Calculated properties

DFT (r2SCAN) run on CaFe2O4-type BaDy2O4 finished: average volume per atom = 15.5 Å³/atom
hybrid DFT (HSE06) run on BaSnN2 (I-42d) finished: calculated min. direct gap = 2.636 eV
hybrid DFT (HSE06) run on amorphous Ta2O5, Cu on Ta's site (remark: this method missed its lab check; a learned potential made the glass; only 3 of 6 sites gave a value) finished: site-to-site standard deviation of the vertical transition level (0 → -1) relative to the valence band maximum = 0.16 eV, site-to-site standard deviation of the vertical transition level (-2 → -1) relative to the valence band maximum = 0.06 eV
DFT (r2SCAN) run on Co4RhAl5 (P4/mmm) finished: largest sphere-integrated spin magnetic moment = 0.61 μ_B